First-principles data

r²SCAN run on BaMg12 (I4/mmm), (101) surface, ending in Mg over 4 Mg and, on the other side, ending in Mg over BaMg4 finished: mean surface energy = 0.70 J/m², mean tensile surface stress averaged over directions = 0.3 N/m
r²SCAN run on rock-salt ScS (Fm-3m), (111) surface, ending in S over Sc and, on the other side, ending in Sc over S finished: mean surface energy = 1.41 J/m², mean tensile surface stress averaged over directions = 0.7 N/m
r²SCAN run on double perovskite NaNd2IrO6 (001), outermost layer 0.5 O (out of 2 O), subsurface NdO, NdO, 2 O, NaIr, 2 O, NdO, NdO, 2 O and NaIr and, on the other side, outermost layer 1.5 O (out of 2 O), subsurface NaIr finished: mean surface energy = 1.49 J/m², mean tensile surface stress averaged over directions = 0.3 N/m
r²SCAN run on CdGa4As4S (01-120) (R3m, rhombohedral), outermost layer S, subsurface CdGa4As4 and, on the other side, outermost layer CdGa4As4, subsurface S finished: mean surface energy = 0.67 J/m², mean tensile surface stress averaged over directions = 0.4 N/m